{"compound": "Fe₈Hf₃Sc", "space_group": "R3m, no. 160", "method": "r2SCAN + spin-orbit coupling", "MCA constant [MJ/m³]": 0.91, "MAE [meV per magnetic atom]": 0.12, "anisotropy field B_a [T]": 2.4, "magnetic hardness parameter": 1.11, "upper limit of the energy product [kJ/m³]": 184, "spin magnetization μ₀M [T]": 0.96}
{"compound": "ScMnC", "space_group": "C2/m", "method": "r2SCAN + spin-orbit coupling", "MCA constant [MJ/m³]": 0.16, "MAE [meV per magnetic atom]": 0.036}
{"compound": "C₃H₈MnN₂O₆", "space_group": "Pna2₁, no. 33", "method": "r2SCAN + spin-orbit coupling", "MCA constant [MJ/m³]": 0.0031, "MAE [meV per magnetic atom]": 0.0039}
{"compound": "GaMn₃C", "space_group": "Pm-3m, no. 221", "method": "r2SCAN + spin-orbit coupling", "MCA constant [MJ/m³]": -1.37, "MAE [meV per magnetic atom]": -0.18}
{"compound": "Au₃Cr", "space_group": "I4/mmm, no. 139", "method": "r2SCAN + spin-orbit coupling", "MCA constant [MJ/m³]": 1.00}
{"compound": "Bi₂Mn₂Ca", "space_group": "P2₁/m, no. 11", "method": "r2SCAN + spin-orbit coupling", "MCA constant [MJ/m³]": 1.53, "MAE [meV per magnetic atom]": 0.63}
{"compound": "Y2MnPt3Si4", "space_group": "P-4m2", "method": "r2SCAN + spin-orbit coupling", "MCA constant [MJ/m³]": 0.62, "MAE [meV per magnetic atom]": 0.66}
{"compound": "Au₄MnTi", "space_group": "P4/mmm, no. 123", "method": "r2SCAN + spin-orbit coupling", "MCA constant [MJ/m³]": 4.60, "MAE [meV per magnetic atom]": 2.9, "anisotropy field B_a [T]": 30, "magnetic hardness parameter": 6.31, "upper limit of the energy product [kJ/m³]": 29, "spin magnetization μ₀M [T]": 0.38}
{"compound": "Al₂CrV₅", "space_group": "I4/mmm, no. 139", "method": "r2SCAN + spin-orbit coupling", "MCA constant [MJ/m³]": -0.26, "MAE [meV per magnetic atom]": -0.044}
{"compound": "BiI3-type FeCl₃", "method": "r2SCAN + spin-orbit coupling", "MCA constant [MJ/m³]": -0.17, "MAE [meV per magnetic atom]": -0.098}
{"compound": "MnSrTl₂Cl₆", "space_group": "R-3, no. 148", "method": "r2SCAN + spin-orbit coupling", "MCA constant [MJ/m³]": -0.026, "MAE [meV per magnetic atom]": -0.047}
{"compound": "Cr₇Ti₆", "space_group": "R-3m, no. 166", "method": "r2SCAN + spin-orbit coupling", "MCA constant [MJ/m³]": -0.0083, "MAE [meV per magnetic atom]": -0.0093}
{"compound": "Ru₂NiHfB", "space_group": "P4/mmm, no. 123", "method": "r2SCAN + spin-orbit coupling", "MCA constant [MJ/m³]": -0.12, "MAE [meV per magnetic atom]": -0.016, "spin magnetization μ₀M [T]": 0.16}
{"compound": "RhNi₄Y", "space_group": "Cmmm, no. 65", "method": "r2SCAN + spin-orbit coupling", "MCA constant [MJ/m³]": 0.53, "MAE [meV per magnetic atom]": 0.055, "anisotropy field B_a [T]": 4.3, "magnetic hardness parameter": 2.64, "upper limit of the energy product [kJ/m³]": 19, "spin magnetization μ₀M [T]": 0.31}
{"compound": "CaMnO3", "space_group": "P6322", "method": "r2SCAN + spin-orbit coupling", "MCA constant [MJ/m³]": -0.41, "MAE [meV per magnetic atom]": -0.16}
{"compound": "ZrNb2Mn3", "space_group": "P4/mmm", "method": "r2SCAN + spin-orbit coupling", "MCA constant [MJ/m³]": 0.48, "MAE [meV per magnetic atom]": 0.10, "anisotropy field B_a [T]": 2.1, "magnetic hardness parameter": 1.35, "upper limit of the energy product [kJ/m³]": 66, "spin magnetization μ₀M [T]": 0.58}